{"formula": "chalcopyrite CuInS2", "sg": "I-42d", "case": "S on In's site, in the growth that favours it most", "xc": "r2SCAN with HSE06 band edges", "formation energy ΔEf with the Fermi level at the center of the bandgap [eV]": 2.08}
{"formula": "LaSb₃O₉", "sg": "Cmcm, orthorhombic", "case": "interstitial O (Oᵢ), in the growth that favours it most", "xc": "r2SCAN with HSE06 band edges", "formation energy ΔEf with the Fermi level at the center of the bandgap [eV]": 2.94}